Calculated properties

| Formula | Space group | Functional | States at the Fermi level [per eV per atom] |
|---|---|---|---|
| Au4AgBa5 | P4/mmm, No. 123 | DFT (r2SCAN) | 0.87 |
| InZn2Ba5 | I4/mcm, No. 140 | DFT (r2SCAN) | 0.58 |
| InY3N2 | P63/mmc, No. 194 | DFT (r2SCAN) | 0.32 |
| Y2Zn12Ga5 | R-3m | DFT (r2SCAN) | 0.23 |